Os5NiNb2 in Amm2 / DFT (r2SCAN) / density 17.10 g/cm³ / cohesive energy 7.39 eV/atom / states at Fermi level 0.88 per eV per atom
NbTa2TiS2 in P4mm / r2SCAN+rVV10 / volume 16.8 Å³/atom
ordered GaP0.75As0.25 in P-4m2 / HSE06@PBE / calculated smallest direct gap 2.204 eV
AlRuTi in I4mm / DFT (PBEsol) / elastic constant C12 118.2 GPa / elastic constant C13 143.9 GPa / elastic constant C33 209.2 GPa / elastic constant C44 96.13 GPa / largest spin moment on one atom 0.367 μB / Drude plasma energy (mean over directions) 3.001 eV
AgZnAl in Ama2 / PBEsol, quasi-harmonic to first order / mean linear thermal expansion at 300 K by PBEsol 21.1 10⁻⁶/K / mean Grüneisen parameter at 300 K by PBEsol 2.38 / thermal pressure coefficient at 300 K by PBEsol 6.05 MPa/K
AlN, +1% biaxial strain in the (0001) plane, other dimensions held / DFT (PBEsol) / mean distance to the nearest neighbour 1.907 Å / shortest distance from N to its first shell of neighbours 1.907 Å / longest distance from N to its first shell of neighbours 1.913 Å
half-Heusler TiIrSb in F-43m / DFT (r2SCAN) / hole mass (harmonic mean over directions) 0.544 m_e
PbMoTi2 in P4_2/mmc / DFT (r2SCAN) / density 9.25 g/cm³ / cohesive energy 4.44 eV/atom / states at Fermi level 0.73 per eV per atom
cubic CdO2 in Pa-3 / HSE06, on the structure from r2SCAN / electronic permittivity in HSE06 3.50
BeCO3 in Ama2 / DFT (r2SCAN) / electronic permittivity by r2SCAN 2.39
NbTaSi in P3m1 / WC / density of states within about 0.2 eV of the Fermi level 0.494 states/eV per atom / mean Fermi velocity 5.180 10⁵ m/s
ordered Ta0.5Nb0.5C in R-3m / DFT (r2SCAN) / net magnetic moment 0.00 μB/atom
TiZnN2 in Pmc2_1 / DFT (r2SCAN) / density 4.91 g/cm³ / cohesive energy 4.99 eV/atom
ScMgKSe3 in R3m / r2SCAN+rVV10 / density 3.69 g/cm³ / energy above competing phases 28 meV/atom / cohesive energy 4.23 eV/atom
beta-GaSe in P6_3/mmc / r2SCAN+rVV10 / density 5.02 g/cm³ / energy above competing phases -90 meV/atom / cohesive energy 3.54 eV/atom; vs experiment: density = 5.03 g/cm³ (hexagonal)
Co3TmB2 in P6/mmm / DFT (PBE) (remark: 4f moments left out) / net magnetic moment 0.00 μB/atom
Fe3Co2Cs3O10 in P2_12_12 / r2SCAN linear response, Monte Carlo / Néel temperature by linear response 1200 K
ZrAsBr in P3m1, sheet, 1 layer / PBE+D3(BJ) / cleavage energy 0.40 J/m2
ThZrN2 in R-3m / r2SCAN+rVV10, for the best-conducting or the mean polarisation / energy of the lowest plasmon for the best-conducting or the mean polarisation 2.73 eV
niccolite (NiAs), +2% biaxial strain in the (0001) plane / DFT (PBEsol) / resistivity from phonons at 300 K (in the basal plane) 17.52 μΩ cm / resistivity from phonons at 300 K (along c) 20.75 μΩ cm / electron-phonon coupling constant λ 0.637 / electrons' mean free path at 300 K 4.833 nm; vs experiment: unstrained NiAs (niccolite, P63/mmc): resistivity = 200 μΩ cm (natural mineral sample)
SnSi2O6 in C2/c / HSE06@PBE / calculated smallest direct gap 5.218 eV
IrPSe in P213 / HSE06+D3 / calculated least direct gap 2.84 eV / calculated band gap with spin-orbit coupling 2.12 eV / density 10.63 g/cm³ / energy above competing phases 14 meV/atom; vs experiment: density = 10.3 g/cm³ (pyrite type, 298 K, ordered, X-ray density)
Mo6AgS8 in R-3 / r2SCAN, from the Fermi surface / mean plasma frequency 1.72 eV
ordered K1.5Na0.5S2O3 in P-3m1 / hybrid DFT (HSE06) / calculated band gap 5.00 eV